First-principles data

DFT-PBE predicts that cubic Laves phase GdIr2 has a unit-cell volume of 440.4 Å³ and a number of atoms in the cell of 24.
AM05 predicts that monoclinic ordered Sc0.75Al0.25N (C2/m) has a unit-cell volume (16 atoms) of 168.3 Å³.
DFT-r2SCAN gives tetragonal Sc5As3P (P4/nmm) a unit-cell volume (18 atoms) of 360.0 Å³.
PET-OMAD-S (machine-learned potential) predicts that tetragonal NbIr (P4/mmm) has a unit-cell volume (Z = 1) of 31.13 Å³.
DFT (LDA) predicts that zincblende CdTe (F-43m) has a unit-cell volume of 263.5 Å³ and a number of formula units Z of 4.
PET-OMat-S (machine-learned potential) predicts that cubic AlTaO4 (F-43m) has a unit-cell volume of 579.8 Å³ and a number of atoms in the cell of 24.
vdW-DF-cx predicts that tetragonal GeSc2Te4 (I-4) has a unit-cell volume of 504.4 Å³, a number of formula units Z of 2 and a volume per atom of 36.03 Å³.
optPBE-vdW gives Cd2SnO4 (Pbam) a unit-cell volume of 187.0 Å³ and a number of atoms in the cell of 14.